Crystal, Space group, System, Theory, Remark, Substitutional energy [eV]
CsCl-type TiRu, -, "Ag-on-Ti substitution (Ag_Ti), 1 in 16", DFT (PBEsol), -, 2.83
Ga2AlN2P, "P3m1, No. 156", "In-on-Ga substitution (In_Ga) (next to 4 N), 1 in 8", hybrid DFT (HSE06), doubtful: it includes the strain energy of another functional's geometry, 0.92
Mo2C (molybdenum carbide), "P-31m, No. 162", "Co-on-Mo substitution (Co_Mo), 1 in 18", DFT (r2SCAN), -, 1.12
Co2AuS4 (cobalt gold sulfide), "I4_1/amd, No. 141", "Cu-on-Au substitution (Cu_Au), 1 in 4", DFT (PBEsol), doubtful: it relaxed to a cell whose proportions differ from the given one's by over 8%, -0.63
Pt3In2 intermetallic, "P6_3/mmc, No. 194", "Ag-on-In substitution (Ag_In) (site 2 of 3), 1 in 16", hybrid DFT (HSE06), -, 2.35
IrRhNi2 intermetallic, "I-4m2, No. 119", "Au-on-Rh substitution (Au_Rh), 1 in 9", r²SCAN+SOC, doubtful: it includes the strain energy of another functional's geometry, 1.05
ScGe2TaO8, "I-4, No. 82", "W-on-Ta substitution (W_Ta), 1 in 4", DFT (r2SCAN), -, 3.99
Ba2RuIrGa6 intermetallic, "Fm-3m, No. 225", "Au-on-Ru substitution (Au_Ru), 1 in 4", MS-B86bl, doubtful: it includes the strain energy of another functional's geometry, 0.27